DFT results

Crystal	Symmetry	Case	Functional	Remark	Result
B1 Be1 Hf1	P-6m2, #187	-	DFT (r2SCAN)	-	E_form -0.7 eV per atom
C16H14INO	P2_1, #4	-	r²SCAN+rVV10 shifted to the HSE06 gap	-	direct optical absorption onset E_onset at 1 μm⁻¹ 4.17 eV; computed absorption onset relative to the band gap 0.02 eV; direct optical absorption onset E_onset at 10 μm⁻¹ 4.21 eV; optical absorption coefficient for vertical transitions at a wavelength of 589 nm 0.00 per μm; theoretical maximum power conversion efficiency of a 0.5 μm thick solar cell from direct absorption 0.0 %
SmZrF7	P21/c	-	r²SCAN shifted to the HSE06 gap	-	n at 589 nm along the indicatrix axis 5° from the crystallographic c axis 1.49; n (E ∥ b, λ = 589 nm) 1.49; refractive index nearly perpendicular to (100) at a wavelength of 589 nm 1.50
Al1 Ba2 Nd1 O5	P2_1, #4	at 300 kelvin	DFT (r2SCAN)	-	cubic-to-harmonic force ratio in percent at classical thermal displacements 16; percentage contribution of four-phonon processes to the scattering of heat-carrying phonons 21; percentage of lattice thermal conductivity from wave-like tunnelling 48
N4 Y1 Zr3	Pm-3m, #221	-	r²SCAN, from the Fermi surface	-	mean plasma frequency 7.27 eV
Al1 Mn1 Si1	I4mm, #107	-	r²SCAN with spin–orbit coupling	The undoped crystal's own electrons and holes change the coefficient by 10 μV/K or more up to 10¹⁸ per cm³ at 600 K and up to 10¹⁹ at 900 K, and the second set's often at heavier doping and lower temperature too. Those values, of which some even have their sign reversed, hang on the gap, and on giving electrons and holes the same relaxation time. HSE06 gives these bands a gap of 2.00 eV	intrinsic S at 600 K -80 μV K⁻¹; intrinsic S at 900 K -108 μV K⁻¹
Ge1 Mo2 Ti6 (21-31) surface	R-3, #148	-	DFT (r2SCAN)	-	specific surface energy 2.1 J/m2
P213 RuSi(100) on R3m Ga3PO7(11-20)	-	-	r²SCAN+rVV10	-	shortest film–substrate distance 1.68 angstrom
Mn1 N3 Ra3	P6_3/m, #176	-	r²SCAN+rVV10	-	closest Mn–N contact distance 1.71 angstrom; closest Ra–N contact distance 2.90 angstrom
Cmc21 Bi2SiO5(100) on I-42d CuBSe2(101)	-	-	r²SCAN+rVV10 with HSE06 band edges	-	valence band offset (film relative to the substrate) -2.66 eV; conduction band offset (film relative to the substrate) -1.26 eV
CsCdFe2Cl8	P-1	-	r²SCAN+U+rVV10	-	effective hole mass along a direction tilted 2° from the normal to the b–c plane 11 m_0; m*h (∥ [011]) 26 m_0
LiBaCuF6	P312	-	DFT (r2SCAN)	-	V/N 14 Å³/atom
Pd2 Sn1 Y1	P6_3/mmc, #194	neutral Pd_i defect, 32-atom supercell	hybrid DFT (HSE06)	-	DOS within ~0.4 eV of EF 0.384 states/eV per atom
AgPS3	C2/m	-	DFT (r2SCAN)	-	stiffness matrix element C44 12.0 GPa; stiffness matrix element C55 9.2 GPa; stiffness matrix element C66 5.8 GPa; stiffness matrix element C15 10.7 GPa; stiffness matrix element C25 0.3 GPa; stiffness matrix element C35 1.7 GPa
Br1 Ca1 O6 Rh1	P312, #149	-	DFT (r2SCAN)	doubtful: two programs disagree under PBEsol	E_form -1.0 eV per atom
Ra3 S7 Zr2	I4/mmm, #139	-	r²SCAN+rVV10	-	mean Ra Bader volume 31.1 Å^3; mean Zr Bader volume 12.0 Å^3; mean S Bader volume 30.3 Å^3
F8 Sr1 Y2	C2/m, #12	-	DD-RSH-CAM with spin-orbit coupling	-	computed bandgap difference (lowest direct − fundamental, DD-RSH-CAM) 0.00 eV
Al4 Cu1 In1 S8	R3m, #160	-	DFT (r2SCAN)	-	r.m.s. amplitude of thermal vibration of S along the c-axis at T = 298 K 0.082 angstrom; S RMS displacement ⊥ c at 298 K 0.081 angstrom
α-germanium(II) telluride	-	Te_Ge defect, at the chemical potential limit most favorable to the defect	r²SCAN+rVV10 with HSE06 band edges	further charges may be stable	charge-state +2 formation energy (EF at the VB maximum) 0.70 eV; charge-state +1 formation energy (EF at the VB maximum) 0.91 eV; charge-state 0 formation energy (EF at the VB maximum) 1.12 eV
Hf5Ga2C3	R-3m	-	DFT (r2SCAN)	-	V/N 15 Å³/atom
kyanite-type Al2GeO5	P-1	-	DFT (r2SCAN)	-	αe 1.59; electron-polaron binding energy Eb 154 meV; polaronic electron mass 0.58 m_0; dimensionless Fröhlich hole–phonon coupling constant 4.29; hole polaron binding energy 433 meV
Nb5In3	Cmmm	-	DFT (r2SCAN)	-	DOS within ~0.2 eV of EF 0.589 states/eV per atom; shear modulus (VRH average) 60.84 GPa; Young's modulus E in the Hill approximation 160.3 GPa; Poisson's ratio νH in the Hill approximation 0.318; longitudinal sound velocity vl (polycrystalline) 5.090 km/s; polycrystalline transverse sound velocity 2.631 km/s
indium(II) sulfide	P6_3/mmc, #194	at 600 kelvin	r²SCAN+rVV10	-	cubic-to-harmonic force ratio in percent at classical thermal displacements 26; percentage contribution of four-phonon processes to the scattering of heat-carrying phonons 24; percentage of lattice thermal conductivity from wave-like tunnelling 1
Au2 Se2 Sr1	I4_1/amd, #141	at 300 kelvin	r²SCAN+rVV10	-	phonon frequency at which cumulative κ_lat reaches 50% of the total 63 1/cm; phonon frequency at which cumulative κ_lat reaches 90% of the total 123 1/cm
KIrS2	R-3m	-	HSE06, with r²SCAN's spin-orbit correction	-	computed energy gap of the photodiode's absorbing layer 2.35 eV
At1 Br2 Fr1	R-3m, #166	-	r²SCAN shifted to the HSE06 gap with spin–orbit coupling	-	n(E ⊥ c) at 589 nm 1.84; refractive index for 589 nm light polarised parallel to the c-axis 2.63
amorphous In68Zn20Sn12 oxide	-	-	DFT (r2SCAN)	a learned potential made the glass	total dielectric constant (electronic + ionic) 16.211
Sb4 Sn1 Y3	Pm-3m, #221	-	DFT (LDA)	-	V/N 28 Å³/atom
Ge2 Sc1 Y2	Immm, #71	-	DFT (r2SCAN)	-	average net Bader charge per Y atom 1.47 e; average net Bader charge per Sc atom 1.00 e; average net Bader charge per Ge atom -1.97 e
MgSiO3	Pbca	N on O's site, site 8c at 0.17 0.2 0.72	r²SCAN with HSE06 band edges	further charges may be stable	number of unpaired electrons in the 0 charge state 1; number of unpaired electrons in the -1 charge state 0.00
La7Rh3	P63mc	-	DFT (r2SCAN)	-	closest La–Rh contact distance 2.87 angstrom
β-Al0.25In0.5Ga1.25O3/β-Ga1.75In0.25O3 interface on β-Al0.25In0.5Ga1.25O3(−201)	-	-	a dielectric-dependent hybrid with spin–orbit coupling	this method failed a lab check: barrier for holes	valence band offset (first layer relative to the second layer) 0.188 eV